First-principles data

Nb₃AsP₂ in Imm2, No. 44
functional: SevenNet-0 (machine-learned potential)
conventional cell volume: 405.4 Å³
number of formula units Z: 4

Zr2I5Br in Amm2
functional: HSE06+D3(BJ)
conventional cell volume: 557.7 Å³
number of atoms in the cell: 16

V4O5F7 in P1
functional: r²SCAN+U
conventional cell volume (16 atoms): 197.8 Å³

Ga₃AlN₃P in Cm, No. 8
functional: r²SCAN+rVV10
conventional cell volume: 208.4 Å³
number of atoms in the cell: 16
volume per atom: 13.03 Å³